formula	space group	method	calculated energy gap [eV]
La<sub>2</sub>MgAg<sub>3</sub>Al<sub>4</sub>	P-4m2	DFT (r2SCAN)	0.00
Ga<sub>2</sub>Al<sub>4</sub>P<sub>3</sub>Sb<sub>3</sub>	P3m1	hybrid DFT (HSE06)	0.29
Hg2Cd6S7Se	P3m1	hybrid DFT (HSE06)	1.29
Ba3B2S6	C2/m	r2SCAN+rVV10	2.60